DFT results

La5Pd2Al in I4/mcm, no. 140 / DFT-r2SCAN / energy above the convex hull 34 meV/atom / E_coh 4.45 eV per atom / D(E_F) 0.62 per eV per atom / unrenormalized Sommerfeld coefficient γ_0 11.68 mJ/(mol K²) / volumetric mass density 6.68 g cm⁻³
YbPt2Si in Pnma, no. 62 / DFT-r2SCAN / energy above the convex hull 22 meV/atom / E_coh 5.65 eV per atom / D(E_F) 1.33 per eV per atom / unrenormalized Sommerfeld coefficient γ_0 12.60 mJ/(mol K²) / volumetric mass density 14.24 g cm⁻³ / DFT+SOC formation energy -1.135 eV per atom
La3Mg2Ni4 in C2/m / DFT-r2SCAN / energy above the convex hull 52 meV/atom / E_coh 3.95 eV per atom / D(E_F) 0.53 per eV per atom / unrenormalized Sommerfeld coefficient γ_0 11.34 mJ/(mol K²) / volumetric mass density 6.08 g cm⁻³
La3PtSb in Pnma, no. 62 / r2SCAN+rVV10 / energy above the convex hull 40 meV/atom / E_coh 5.44 eV per atom / D(E_F) 0.68 per eV per atom / unrenormalized Sommerfeld coefficient γ_0 8.00 mJ/(mol K²) / volumetric mass density 7.76 g cm⁻³ / DFT+SOC formation energy -1.114 eV per atom
Hf2Rh3Pt3 in Pmmm / DFT-r2SCAN / energy above the convex hull 0.0 meV/atom / E_coh 6.78 eV per atom / D(E_F) 0.68 per eV per atom / unrenormalized Sommerfeld coefficient γ_0 12.80 mJ/(mol K²) / volumetric mass density 16.78 g cm⁻³ / DFT+SOC formation energy -1.009 eV per atom
Zn3Ga in Pm-3m, no. 221 / DFT-r2SCAN / energy above the convex hull 66 meV/atom / E_coh 1.75 eV per atom / D(E_F) 0.28 per eV per atom / unrenormalized Sommerfeld coefficient γ_0 2.68 mJ/(mol K²) / volumetric mass density 7.33 g cm⁻³
Ca3Pd3Ga8 in C2/m, no. 12 / DFT-r2SCAN / energy above the convex hull 38 meV/atom / E_coh 3.58 eV per atom / D(E_F) 0.29 per eV per atom / unrenormalized Sommerfeld coefficient γ_0 9.7 mJ/(mol K²) / volumetric mass density 6.42 g cm⁻³
Ba3Ni4Ge4 in Immm, no. 71 / DFT-r2SCAN / energy above the convex hull 159 meV/atom / E_coh 4.04 eV per atom / D(E_F) 0.65 per eV per atom / unrenormalized Sommerfeld coefficient γ_0 16.8 mJ/(mol K²) / volumetric mass density 6.52 g cm⁻³
Sc2FeSi2 in P4/mbm, no. 127 / DFT-r2SCAN / energy above the convex hull 76 meV/atom / E_coh 5.06 eV per atom / D(E_F) 0.42 per eV per atom / unrenormalized Sommerfeld coefficient γ_0 4.95 mJ/(mol K²) / volumetric mass density 4.08 g cm⁻³
ScNiCuSn in F-43m, no. 216 / DFT-r2SCAN / energy above the convex hull 59 meV/atom / E_coh 4.41 eV per atom / D(E_F) 0.38 per eV per atom / unrenormalized Sommerfeld coefficient γ_0 3.56 mJ/(mol K²) / volumetric mass density 7.66 g cm⁻³ / DFT+SOC formation energy -0.450 eV per atom
YMg4Pd5 in P4/mmm, no. 123 / DFT-r2SCAN / energy above the convex hull 31 meV/atom / E_coh 3.87 eV per atom / D(E_F) 0.41 per eV per atom / unrenormalized Sommerfeld coefficient γ_0 9.7 mJ/(mol K²) / volumetric mass density 7.07 g cm⁻³
Cr3N in C222_1, no. 20 / DFT-r2SCAN / energy above the convex hull 162 meV/atom / E_coh 4.08 eV per atom / D(E_F) 0.41 per eV per atom / unrenormalized Sommerfeld coefficient γ_0 3.84 mJ/(mol K²) / volumetric mass density 6.14 g cm⁻³
KBaAu2H6 in C2/c, no. 15 / DFT-r2SCAN / energy above the convex hull 46 meV/atom / E_coh 2.67 eV per atom / D(E_F) 0.25 per eV per atom / unrenormalized Sommerfeld coefficient γ_0 6.0 mJ/(mol K²) / volumetric mass density 6.18 g cm⁻³ / DFT+SOC formation energy -0.303 eV per atom
La2AgZn3Al4 in P-4m2, no. 115 / DFT-r2SCAN / energy above the convex hull 23 meV/atom / E_coh 3.41 eV per atom / D(E_F) 0.34 per eV per atom / unrenormalized Sommerfeld coefficient γ_0 8.1 mJ/(mol K²) / volumetric mass density 5.65 g cm⁻³
Pd7Ag5 in Pmm2, no. 25 / DFT-r2SCAN / energy above the convex hull 10 meV/atom / E_coh 3.64 eV per atom / D(E_F) 0.70 per eV per atom / unrenormalized Sommerfeld coefficient γ_0 19.8 mJ/(mol K²) / volumetric mass density 11.25 g cm⁻³
Ni2Ta11Se8 in Pnnm, no. 58 / DFT-r2SCAN / energy above the convex hull 8 meV/atom / E_coh 6.21 eV per atom / D(E_F) 0.66 per eV per atom / unrenormalized Sommerfeld coefficient γ_0 32.6 mJ/(mol K²) / volumetric mass density 11.24 g cm⁻³ / DFT+SOC formation energy -0.642 eV per atom
CoNi3 in I4/mmm / DFT-r2SCAN / energy above the convex hull 25 meV/atom / E_coh 4.66 eV per atom / D(E_F) 1.17 per eV per atom / unrenormalized Sommerfeld coefficient γ_0 11.00 mJ/(mol K²) / volumetric mass density 9.25 g cm⁻³
Fe2N in P-1 / DFT-r2SCAN / energy above the convex hull 88 meV/atom / E_coh 4.73 eV per atom / D(E_F) 0.47 per eV per atom / unrenormalized Sommerfeld coefficient γ_0 3.33 mJ/(mol K²) / volumetric mass density 6.81 g cm⁻³ [experiment: Fe2N (phase not stated): density = 7.08 g/cm³ (X-ray density)]
Y2CrPt3Ge4 in P-4m2, no. 115 / DFT-r2SCAN / energy above the convex hull 0.0 meV/atom / E_coh 5.29 eV per atom / D(E_F) 0.32 per eV per atom / unrenormalized Sommerfeld coefficient γ_0 7.5 mJ/(mol K²) / volumetric mass density 10.04 g cm⁻³ / DFT+SOC formation energy -0.848 eV per atom
Mg4IrPd3 in P4/mmm, no. 123 / DFT-r2SCAN / energy above the convex hull 8 meV/atom / E_coh 3.92 eV per atom / D(E_F) 0.27 per eV per atom / unrenormalized Sommerfeld coefficient γ_0 5.12 mJ/(mol K²) / volumetric mass density 8.20 g cm⁻³ / DFT+SOC formation energy -0.628 eV per atom
YPdZn in C2/m, no. 12 / DFT-r2SCAN / energy above the convex hull 46 meV/atom / E_coh 3.96 eV per atom / D(E_F) 0.59 per eV per atom / unrenormalized Sommerfeld coefficient γ_0 4.17 mJ/(mol K²) / volumetric mass density 7.40 g cm⁻³
Co22B6Sb in Fm-3m / DFT-r2SCAN / energy above the convex hull 88 meV/atom / E_coh 4.99 eV per atom / D(E_F) 0.53 per eV per atom / unrenormalized Sommerfeld coefficient γ_0 36.2 mJ/(mol K²) / volumetric mass density 8.58 g cm⁻³ / DFT+SOC formation energy -0.037 eV per atom
MnFe3Al in P2_1/c, no. 14 / DFT-r2SCAN / energy above the convex hull 66 meV/atom / E_coh 4.25 eV per atom / D(E_F) 0.56 per eV per atom / unrenormalized Sommerfeld coefficient γ_0 6.60 mJ/(mol K²) / volumetric mass density 6.58 g cm⁻³
FeRhIr in P3m1, no. 156 / DFT-r2SCAN / energy above the convex hull 108 meV/atom / E_coh 5.80 eV per atom / D(E_F) 1.16 per eV per atom / unrenormalized Sommerfeld coefficient γ_0 8.19 mJ/(mol K²) / volumetric mass density 14.37 g cm⁻³ / DFT+SOC formation energy -0.062 eV per atom
Dy2Al3Si2 in C2/m, no. 12 / DFT-r2SCAN / energy above the convex hull 0.0 meV/atom / D(E_F) 0.27 per eV per atom / unrenormalized Sommerfeld coefficient γ_0 4.48 mJ/(mol K²) / volumetric mass density 5.81 g cm⁻³
Y6Al2Sb in Immm, no. 71 / DFT-r2SCAN / energy above the convex hull 85 meV/atom / E_coh 4.31 eV per atom / D(E_F) 0.67 per eV per atom / unrenormalized Sommerfeld coefficient γ_0 14.22 mJ/(mol K²) / volumetric mass density 4.63 g cm⁻³ / DFT+SOC formation energy -0.479 eV per atom
CaPt4Sn in F-43m, no. 216 / DFT-r2SCAN / energy above the convex hull 114 meV/atom / E_coh 5.32 eV per atom / D(E_F) 0.60 per eV per atom / unrenormalized Sommerfeld coefficient γ_0 8.46 mJ/(mol K²) / volumetric mass density 14.16 g cm⁻³ / DFT+SOC formation energy -0.607 eV per atom
ScMg2Au6 in C2/c, no. 15 / DFT-r2SCAN / energy above the convex hull 59 meV/atom / E_coh 3.66 eV per atom / D(E_F) 0.36 per eV per atom / unrenormalized Sommerfeld coefficient γ_0 7.65 mJ/(mol K²) / volumetric mass density 13.15 g cm⁻³ / DFT+SOC formation energy -0.561 eV per atom
HfZrMoCu in F-43m / DFT-r2SCAN / energy above the convex hull 82 meV/atom / E_coh 5.47 eV per atom / D(E_F) 0.66 per eV per atom / unrenormalized Sommerfeld coefficient γ_0 6.24 mJ/(mol K²) / volumetric mass density 10.09 g cm⁻³ / DFT+SOC formation energy -0.076 eV per atom
Sc2PdAuGa4 in Amm2 / DFT-r2SCAN / energy above the convex hull 0.0 meV/atom / E_coh 4.09 eV per atom / D(E_F) 0.24 per eV per atom / unrenormalized Sommerfeld coefficient γ_0 4.64 mJ/(mol K²) / volumetric mass density 8.15 g cm⁻³ / DFT+SOC formation energy -0.730 eV per atom
Y2IrPt3Si4 in P-4m2, no. 115 / DFT-r2SCAN / energy above the convex hull 10 meV/atom / E_coh 6.28 eV per atom / D(E_F) 0.37 per eV per atom / unrenormalized Sommerfeld coefficient γ_0 8.8 mJ/(mol K²) / volumetric mass density 10.52 g cm⁻³ / DFT+SOC formation energy -1.164 eV per atom
NpFeCoP2 in I-4m2 / DFT-r2SCAN / energy above the convex hull 0.0 meV/atom / E_coh 4.96 eV per atom / D(E_F) 0.33 per eV per atom / unrenormalized Sommerfeld coefficient γ_0 3.95 mJ/(mol K²) / volumetric mass density 9.36 g cm⁻³ / DFT+SOC formation energy -0.830 eV per atom